Calculated properties

compound & space group & method & result \\
\hline
Hg$_2$TeSe & P$\bar{4}$m2, #115 & Stillinger-Weber (force field) & volume of the conventional unit cell 123.4 Å³; number of formula units Z 1; volume per atom 30.84 Å³ \\
Cu$_5$CoS$_8$ & R$\bar{3}$m, #166 & SevenNet-0 (machine-learned potential) & cell volume V (hexagonal axes, Z = 3) 688.1 Å³ \\